Calculated properties

With a learned potential, we obtain for amorphous MgSiOxNy (Mg:Si = 64:36, O:N = 92:8) a mass density of 2.807 g/cc, an atomic density of 84.111 atoms/nm³ and a coordination number averaged over all cations of 4.554.
With r2SCAN meta-GGA, we obtain for half-Heusler MgLiAs (remark: signs depend on the cell's orientation) a piezoelectric modulus d14 of -2.1 pC/N.
With r2SCAN+U, we obtain for EuCmZrVO6 (Cm) a mean atomic volume of 12.8 Å³/atom.
With r2SCAN shifted to the HSE06 gap, we obtain for MoMgRa2O6 (Fm-3m, No. 225) a direct optical absorption onset E_onset at 10 μm⁻¹ of 3.99 eV, a coefficient of direct absorption for 589 nm light of 0.00 per μm and an ideal solar cell efficiency for a 0.5 μm thick absorber with direct absorption only of 0.5 %.
Calculations on GeAsSe (Pnna) with a photovoltaic cell's simulation (drift-diffusion, with HSE06's gap and AMSET on r2SCAN's bands) yield a solar cell efficiency of 8.9 %, a FF (solar illumination) of 85 %, a short-circuit current density Jsc normalized to solar irradiance of 73 mA/W and a PV cell open circuit voltage under solar irradiation of 1.43 V.
With r2SCAN meta-GGA, we obtain for GeIr2O6 (P-31m, No. 162) a ΔEf of -0.96 eV/atom.
Calculations on InZnCuSc (F-43m, No. 216) with r2SCAN meta-GGA yield a plasma energy of 5.61 eV, a Fermi velocity vF (rms) of 8.31 ×10⁵ m/s and a ρ·λ of 13.0 ×10⁻¹⁶ Ω m².
With r2SCAN+rVV10 with HSE06 band edges, we obtain for 1L-HfS2/CoSi2(110) (remark: this method failed a lab check: a barrier's change between two contacts, against spectra) a barrier height ΦBn of 0.360 eV and a barrier height ΦBp of 1.69 eV.